Simulation summary

| Crystal | Space group | Theory | Bulk modulus K [GPa] |
|---|---|---|---|
| Mo2TlO2Cl7 | #2 | r2SCAN+U+rVV10 | 18 |
| ZnAu3Y4 | #123 | HSE06 | 81 |
| InZn2Pt2PdZr3 | #38 | r²SCAN | 149 |
| InY2Ge2 | #127 | r²SCAN | 74 |
| BaLa2O4 | Fd-3m | PBEsol | 95 |
| Ga2Ru3Ta3 | #160 | PET-MAD-S 1.6 (machine-learned potential) | 204 |
| MoW2NbS8 | #25 | r2SCAN+rVV10 | 60 |
| Ba2YAg5Se6 | C2/m | r2SCAN+rVV10 | 54 |